compound	space group	theory	density [g/cm³]	energy above competing phases [meV/atom]	cohesive energy [eV/atom]
tetragonal BeAl2SiN4	I-42m, No. 121	r2SCAN	3.25	50	5.82